Calculated properties

Mn3SiTiZr (P63mc) / r2SCAN meta-GGA (remark: the magnetic order is undecided) / total spin moment: 1.19 μB/formula unit
O9RuSr3Ti2 (P4/mmm) / DFT-LDA / net magnetic moment: 0.00 μB per formula unit
BH4P (Pmn21) / r²SCAN+rVV10 / total magnetic moment: 0.00 μB per formula unit
Zr2Hg (I4/mmm) / r2SCAN meta-GGA / net moment: 0.00 μB/formula unit
La2Co4MgZn (Amm2) / DFT (PBEsol) (remark: another spin order may be lower) / total spin moment: 3.89 μB/formula unit
Al2Co3Si (P4/mmm) / BEEF-vdW / total magnetic moment: 1.29 μB/formula unit
Ge2HoNbRu4 (I41/amd) / DFT (PBE) (remark: 4f moments left out) / net moment: 0.00 μB/formula unit
Br2Pt3S2 (Immm) / r²SCAN+rVV10 / net magnetic moment: 0.00 μB per formula unit
GaMn3Se8V (R3m) / DFT (PBEsol) (remark: doubtful; other calculations of this phase find no net moment) / magnetic moment per formula unit: 6.16 μB
CuNpOP (P4/nmm) / r2SCAN meta-GGA (remark: other calculations of this phase find no net moment) / total magnetic moment: 3.03 μB/formula unit
Zr6Rh7Ga16 (Fm-3m) / r2SCAN meta-GGA / magnetic moment per formula unit: 0.00 μB
La2C2N (C2/m) / r2SCAN meta-GGA / total magnetic moment: 0.00 μB per formula unit